Calculated properties

Si2S3 in R-3m
functional: LDA
density of states N(E) averaged over approximately E<sub>F</sub> ± 0.2 eV: 0.191 states/eV per atom

LaY3 in P-6m2, on the lattice of LaSc3
functional: GGA-PBEsol
density of states N(E) averaged over approximately E<sub>F</sub> ± 0.2 eV: 1.459 states/eV per atom
mean Fermi speed: 2.815 10⁵ m/s
ħω_p (directional average): 4.024 eV
intraband plasma energy for polarisation parallel to the basal plane: 3.860 eV
Drude plasma energy ħω_p along the c axis: 4.332 eV
ρ × λ (directional average): 10.49 10⁻¹⁶ Ω m²

AgPd<sub>4</sub>Sn in F-43m, on the lattice of AgCu4Sn
functional: rMS-RPBEl
density of states N(E) averaged over approximately E<sub>F</sub> ± 0.2 eV: 0.515 states/eV per atom

YFeB in P4/nmm, at 4 GPa
functional: rMS-RPBEl
density of states N(E) averaged over approximately E<sub>F</sub> ± 0.2 eV: 0.630 states/eV per atom
degree of spin polarisation around E<sub>F</sub>: -24.08 %
largest local magnetic moment (spin contribution): 1.581 μB

Ta3W2Cu in P4/mmm
functional: vdW-DF-C09
density of states N(E) averaged over approximately E<sub>F</sub> ± 0.2 eV: 0.915 states/eV per atom

(10-10) RuCo<sub>3</sub> surface in P-3m1, 11.1 Å film
functional: r²SCAN
density of states N(E) averaged over approximately E<sub>F</sub> ± 0.2 eV: 0.874 states/eV per atom
degree of spin polarisation around E<sub>F</sub>: -43.04 %
largest local magnetic moment (spin contribution): 2.075 μB

Mn2S3 in R-3c
functional: r²SCAN
density of states N(E) averaged over approximately E<sub>F</sub> ± 0.2 eV: 0.659 states/eV per atom
largest local magnetic moment (spin contribution): 3.595 μB

MoCu<sub>3</sub> in Pmm2
functional: HISS
density of states N(E) averaged over approximately E<sub>F</sub> ± 0.2 eV: 0.419 states/eV per atom
mean Fermi speed: 4.141 10⁵ m/s

Mn<sub>4</sub>CoAl<sub>5</sub> in P4/mmm
functional: WC
density of states N(E) averaged over approximately E<sub>F</sub> ± 0.2 eV: 0.484 states/eV per atom
degree of spin polarisation around E<sub>F</sub>: -30.01 %
largest local magnetic moment (spin contribution): 2.407 μB

Y<sub>2</sub>N in I4<sub>1</sub>/amd
functional: HSE
density of states N(E) averaged over approximately E<sub>F</sub> ± 0.2 eV: 0.819 states/eV per atom

CrB-type YSi, +2.25% shear strain between [001] and [010]
functional: rMGGAC
density of states N(E) averaged over approximately E<sub>F</sub> ± 0.2 eV: 0.445 states/eV per atom
mean Fermi speed: 4.959 10⁵ m/s

PrFeSi in P4/nmm
functional: PBEsol+SOC
density of states N(E) averaged over approximately E<sub>F</sub> ± 0.2 eV: 2.366 states/eV per atom
largest local magnetic moment (spin contribution): 1.814 μB
highest atom-resolved orbital moment m<sub>L</sub> in absolute value: 1.195 μB

(0 0 1) MoSi<sub>2</sub>O<sub>6</sub> surface in C2/c, 4.9 Å film
functional: vdW-DF-cx
density of states N(E) averaged over approximately E<sub>F</sub> ± 0.2 eV: 0.900 states/eV per atom

ZrWGe in I4/mmm
functional: r²SCAN
density of states N(E) averaged over approximately E<sub>F</sub> ± 0.2 eV: 0.426 states/eV per atom

NbNiCu<sub>2</sub> in Pmmn
functional: GGA-PBEsol
density of states N(E) averaged over approximately E<sub>F</sub> ± 0.2 eV: 0.617 states/eV per atom
Hill shear modulus: 70.28 GPa
E<sub>VRH</sub>: 188.5 GPa
ν<sub>VRH</sub>: 0.341
polycrystalline longitudinal elastic wave velocity v<sub>l</sub>: 5.631 km s⁻¹
transverse acoustic velocity v<sub>T</sub> in polycrystalline form: 2.768 km s⁻¹

PdPt<sub>2</sub>AsTe in P2<sub>1</sub>/m
functional: GGA-PBEsol
density of states N(E) averaged over approximately E<sub>F</sub> ± 0.2 eV: 0.487 states/eV per atom

VMoC in P3m1, (11-20) surface, 4.4 Å film
functional: r²SCAN
density of states N(E) averaged over approximately E<sub>F</sub> ± 0.2 eV: 0.863 states/eV per atom

V<sub>3</sub>Mo<sub>3</sub>Sb<sub>2</sub> in R32
functional: HSE
density of states N(E) averaged over approximately E<sub>F</sub> ± 0.2 eV: 0.538 states/eV per atom

TaZrN2 in Pmc21
functional: r²SCAN
density of states N(E) averaged over approximately E<sub>F</sub> ± 0.2 eV: 0.292 states/eV per atom

Ti<sub>3</sub>Pd<sub>5</sub> in P4/mmm, at 15 GPa
functional: HSE
density of states N(E) averaged over approximately E<sub>F</sub> ± 0.2 eV: 0.442 states/eV per atom

Hf<sub>2</sub>VMo<sub>2</sub> in R-3m
functional: r²SCAN
density of states N(E) averaged over approximately E<sub>F</sub> ± 0.2 eV: 1.016 states/eV per atom

Ta<sub>8</sub>MnMo in P-1, at 10 GPa
functional: LDA
density of states N(E) averaged over approximately E<sub>F</sub> ± 0.2 eV: 0.889 states/eV per atom

Pt<sub>2</sub>Cu<sub>2</sub>Al in R-3m
functional: GGA-PBEsol
density of states N(E) averaged over approximately E<sub>F</sub> ± 0.2 eV: 0.583 states/eV per atom
Hill shear modulus: 68.91 GPa
E<sub>VRH</sub>: 185.1 GPa
single-crystal elastic constant C11: 315.0 GPa
single-crystal elastic constant C12: 156.7 GPa
single-crystal elastic constant C13: 123.4 GPa

PtN<sub>2</sub>, (001) thin film, about 12 Å thick, with P for the outermost N
functional: TM
density of states N(E) averaged over approximately E<sub>F</sub> ± 0.2 eV: 0.346 states/eV per atom